According to r²SCAN, HfN [P6₃/mmc] (wavelength: 1000, thickness: 10) has a least plasma energy over polarisations of 2.10 eV, a ratio of the second-greatest to the greatest of the three principal plasma energies of 0.64, a width of the clear window above the lowest plasmon of 0.00 eV, a reflectance at 1000 nm of 57 %, a plasmonic quality −ε1/ε2 at 1000 nm of 0.00 and a lightness L* of 85.
According to r²SCAN, CsMo₃S₃ [P6₃/m] has a least plasma energy over polarisations of 0.00 eV, a ratio of the second-greatest to the greatest of the three principal plasma energies of 0.00, a share of sunlight that a flat surface absorbs of 67 %, a transmittance of daylight through a film 200 nm thick of 7 %, a plasmonic quality −ε1/ε2 at 555 nm of 0.00 and a reflectance at 555 nm of 33 %.
According to r²SCAN, SrCaNb₂O₆ [Pmn2₁] has a least plasma energy over polarisations of 4.14 eV, a ratio of the second-greatest to the greatest of the three principal plasma energies of 0.96, a share of sunlight that a flat surface absorbs of 44 %, a transmittance of daylight through a film 10 nm thick of 95 %, a plasmonic quality −ε1/ε2 at 633 nm of 1.43 and a reflectance at 633 nm of 53 %.
According to r²SCAN, AlTi4N5 [P3m1] (wavelength: 800, thickness: 10) has a least plasma energy over polarisations of 0.00 eV, a ratio of the second-greatest to the greatest of the three principal plasma energies of 1, a reflectance at 800 nm of 91 %, a plasmonic quality −ε1/ε2 at 800 nm of 5.01, a lightness L* of 79 and a redness a* of 8.
According to r²SCAN, LaFe₄Sb₁₂ [Im-3] (wavelength: 633, thickness: 10) has a least plasma energy over polarisations of 1.47 eV, a ratio of the second-greatest to the greatest of the three principal plasma energies of 1, a reflectance at 633 nm of 57 %, a plasmonic quality −ε1/ε2 at 633 nm of 0.00, a lightness L* of 80 and a redness a* of 2.
According to r²SCAN, La₂SnO₂ [I4/mmm] has a least plasma energy over polarisations of 0.55 eV, a ratio of the second-greatest to the greatest of the three principal plasma energies of 1, a share of sunlight that a flat surface absorbs of 51 %, a transmittance of daylight through a film 10 nm thick of 90 %, a plasmonic quality −ε1/ε2 at 633 nm of 0.00 and a reflectance at 633 nm of 36 %.
At the r²SCAN level, Rb₇Na₆Cu₃₀Au₁₄ [P4/mmm] (wavelength: 633, thickness: 10) shows a least plasma energy over polarisations of 0.75 eV, a ratio of the second-greatest to the greatest of the three principal plasma energies of 1, a width of the clear window above the lowest plasmon of 0.00 eV, a reflectance at 633 nm of 31 %, a plasmonic quality −ε1/ε2 at 633 nm of 0.00 and a lightness L* of 67.